Simulation summary

Within BEEF-vdW, W31N48 (tungsten nitride) [P-31m] is found to have a net spin moment of 0.00 μB/atom.

Within r2SCAN+rVV10, amorphous 81SiO2–19Y2O3 (mol%) (remark: a learned potential made the glass) is found to have a material density of 3.313 g/cm^3, a Young's modulus of 79.878 GPa, an average coordination number of the cations of 4.764, a mean bond distance of 1.919 angstrom and an energy of formation from the elements of -3.241 eV/atom.

Within DFT-r2SCAN, D022 TaAl3 [I4/mmm] is found to have a lowest zone-centre optic mode frequency (negative when imaginary) of 164.7 1/cm.

The (0001) surface plane of tellurantimony (Sb2Te3) was studied in r2SCAN+D4, where its E_surf equals 0.13 J m-2.

Within r2SCAN+rVV10, trigonal GST(0001) with a WC-type molybdenum phosphide (0001) overlayer (remark: this method failed a lab check: work of separation) is found to have an interface separation energy of 2.74 J m-2.

La3RhAl3Ge2 (lanthanum rhodium aluminum germanide) [P-62m] was studied in DFT-r2SCAN, where its zz component of the La electric-field-gradient tensor in its principal axis system equals -3.64 ×10²¹ V/m², its La quadrupolar asymmetry parameter ηQ equals 0.46, its unsigned quadrupole coupling constant (QCC) of La equals 18.2 MHz, its highest pure quadrupole resonance frequency of lanthanum equals 3.81 MHz, its zz component of the Rh electric-field-gradient tensor in its principal axis system equals 2.44 ×10²¹ V/m² and its Rh quadrupolar asymmetry parameter ηQ equals 0.00.

In3AsP2 [Cc] was studied in DFT-HSE06, where its calculated band gap equals 1.07 eV.

Within r2SCAN+U shifted to the HSE06 gap, InVF6 (indium vanadium fluoride) [Fm-3m] is found to have an optical absorption edge at 10 μm⁻¹ (direct transitions only) of 7.50 eV, an α at 589 nm (direct transitions only) of 0.00 per μm and a theoretical maximum power conversion efficiency of a 0.5 μm thick solar cell from direct absorption of 0.1 %.

Within DFT-r2SCAN, intermetallic Mg3Au4Al [P4/mmm] is found to have a real part of the dielectric constant at a wavelength of 633 nm of -32 and an imaginary part of the dielectric function at 633 nm of 21.

LaCu3Cr4O12 (lanthanum copper chromium oxide) [Im-3] was studied in DFT-r2SCAN, where its ΔEf equals -2.02 eV/atom.

intermetallic Co3Cu2Al9 [P63/mmc] was studied in DFT-r2SCAN, where its D_calc equals 4.78 g/cm^3, its decomposition energy ΔEd (compound minus competing phases) equals 64 meV/atom, its cohesive energy of the solid equals 4.19 eV/atom and its N(EF) equals 0.17 per eV per atom.

intermetallic Ti3Co2In3 [P-62m] was studied in DFT-r2SCAN, where its elastic shear modulus equals 73.2 GPa, its Young's modulus equals 183 GPa, its lateral contraction ratio ν equals 0.25, its D_calc equals 7.55 g/cm^3, its bulk modulus equals 121 GPa and its universal anisotropy factor AU equals 0.01.

intermetallic CaNiSn3 [I4mm] was studied in DFT (LDA), where its ΔEf equals -0.44 eV/atom.

Within DFT-HSE06, intermetallic Nb2MoNi [P4/mmm] (remark: doubtful: it includes the strain energy of another functional's geometry) is found to have a ΔEf of -0.07 eV/atom.

intermetallic Au3Cu [I4/mmm] was studied in r2SCAN+SOC, where its D(E) averaged from about 0.2 eV below to about 0.2 eV above EF equals 0.270 states/eV per atom and its mean carrier speed at the Fermi energy equals 11.32 10⁵ m/s.

Within r2SCAN+rVV10, PbInNpBr6 (lead indium neptunium bromide) [P-31c] is found to have a density-of-states mass of conduction electrons of 17 m_e, a 300 K effective density of conduction-band states NC of 1.8e+21 per cm³, an energy of the next same-spin conduction band above the lowest conduction band of 0.09 eV, an effective mass of holes of 26 m_e, a hole DOS mass mdh of 8.4 m_e and a 300 K effective density of valence-band states NV of 6.1e+20 per cm³.